DFT results

[HSE06 hybrid DFT] wurtzite GaN (P63mc), B on Ga's site next to a vacancy of Ga (remark: B_Ga–v_Ga can rearrange into a lower defect): ε(2-/3-) − E_v = 2.30 eV, E_c − ε(2-/3-) = 0.90 eV
[r2SCAN+rVV10] PdCrTe4 (C2/m) (remark: metallic, and in good metals electrons carry most of the heat): bulk modulus divided by modulus of rigidity = 2.70, longitudinal wave speed c_L = 3.00 km/s, v_t = 1.50 km/s, mean sound velocity v_m = 1.68 km/s, T_D = 170 K, lower limit of lattice thermal conductivity = 0.39 W/(m·K)
[r2SCAN meta-GGA] Al₄RhRa (Cmcm, orthorhombic), (001)-oriented surface: surface formation energy = 0.25 J m-2
[r2SCAN+rVV10] hexagonal close-packed lutetium (101̄0)/cubic zinc sulfide (100) interface (remark: this method failed a lab check: work of separation): work of separation = 2.82 J m-2
[r2SCAN meta-GGA] Mg₄Hg₂S₂Te₃Se (Cm, monoclinic): theoretical energy gap = 0.70 eV
[r2SCAN+U+rVV10] Ni₂MgO₄ (I4₁/amd, tetragonal): density = 4.94 g/cc, energy above the convex hull of competing phases = 44 meV/atom
[r2SCAN meta-GGA] Mo₆Ti (R3̄m, rhombohedral): ⟨V_Bader⟩(Ti) = 9.9 Å3, ⟨V_Bader⟩(Mo) = 16.6 Å3
[r2SCAN meta-GGA] ZnInSnS4 (Imma): normalized first moment of the occupied Sn 5s projected density of states about E_F = -6.82 eV, number of 5p electrons per tin atom in filled states = 1.8, number of 3p electrons per sulfur atom in filled states = 4.8, normalized first moment of the occupied S 3p projected density of states about E_F = -3.99 eV
[r2SCAN meta-GGA] AgY₃O₆ (P1̄, triclinic), (011̄)-oriented surface, a half layer of AgO₂ termination above Y, from the bulk band edges: surface IP = 6.04 eV
[DFT (PBEsol)] SnAu₂Mn (Fm3̄m, cubic), +0.75% uniaxial deformation along [111]: atomic volume = 18.0 A^3/atom
[r2SCAN with HSE06 band edges] CuAuGa2O4 (P-6m2), Ga vacancy, in the growth that favours it most: formation energy with the Fermi level at midgap = 2.16 eV
[r2SCAN+rVV10] CuC₄N₂H₄Cl₂ (C2/m, monoclinic): hole effective mass at 9 degrees from the direction perpendicular to the ab plane = 3.8 m₀, m* of holes at 9° from the a-axis = 5.4 m₀, b-axis hole effective mass = 12 m₀
[r2SCAN+rVV10] Sn₄SrTe₅ (Immm, orthorhombic) (remark: has imaginary modes): largest imaginary phonon frequency = -32 cm^-1, phonon cutoff frequency = 169 cm^-1, frequency of the uppermost LO branch as q → 0 = 169 cm^-1
[r2SCAN with HSE06 band edges] a-ZrO₂–Ba₃Si interface (remark: a learned potential made the glass; doubtful): p-type Schottky barrier height = 4.347 eV
[r2SCAN meta-GGA] IrRuLuBa₃O₉ (P6₃mc, hexagonal): principal EFG component V_zz at the Lu site = 2.94 ×10²¹ V/m², EFG asymmetry parameter η at the Lu site = 0.05, Lu quadrupolar coupling constant C_Q (absolute value) = 248 MHz, max. NQR freq. (Lu) = 53.2 MHz, principal EFG component V_zz at the Ru site = 2.44 ×10²¹ V/m²
[r2SCAN meta-GGA] MnNa₃H₈ (I4̄2m, tetragonal): conduction-band effective mass = 1.10 m₀
[DFT (PBEsol)] ordered AlP₀.₄As₀.₆ (Cm, monoclinic): E_f = -0.49 eV/atom
[r2SCAN meta-GGA] BaSrCa2Pt (P4/mmm): plasma frequency ω_p = 3.02 eV, rms electron group velocity at E_F = 4.90 ×10⁵ m/s, interconnect figure of merit ρλ = 27.8 ×10⁻¹⁶ Ω m², minimum plasma frequency = 2.97 eV, plasma frequency along the direction where it is highest = 3.10 eV, electrical resistivity times electron mean free path (ρ·λ) for transport along the best axis = 25.4 ×10⁻¹⁶ Ω m²
[r2SCAN+rVV10] amorphous Al39Si31Hf21Zr9 oxynitride with 50% N (remark: a learned potential made the glass; this method failed its lab check; its conductivities tend to be low): κ_AF at 600 K = 1.13 W/(m·K)
[r2SCAN+rVV10] α-Al (100)/rhombohedral LaCuO₂ (011̄2) interface, lattice match 2 (remark: this method failed a lab check: work of separation): work of separation = 1.17 J m-2
[r2SCAN meta-GGA] SrPdCuZn (R3m): shortest Cu–Zn bond length = 2.53 Å, shortest Pd–Zn bond length = 2.53 Å, shortest Sr–Cu bond length = 3.01 Å
[r2SCAN+rVV10] orthorhombic Ga₂Se₃: E_f = -0.69 eV/atom; vs experiment: Ga2Se3 (phase not stated): formation enthalpy -405.85 kJ/mol (298 K)
[PET-OMat-S (machine-learned potential)] InHg₂Y₃ (P4/mmm, tetragonal): atomic volume = 26.1 A^3/atom
[r2SCAN+rVV10] Y₆AsTe₃S₂ (C2/m, monoclinic): shear modulus G = 46.6 GPa, Young's modulus E = 117 GPa, Poisson ratio = 0.25, density = 5.75 g/cc, B = 78.4 GPa, universal anisotropy factor A_U = 1.2